First-principles data

At the r²SCAN+rVV10 level, RbZnBi in P6_3/mmc shows a relative energy of the half-Heusler form of 295 meV per atom.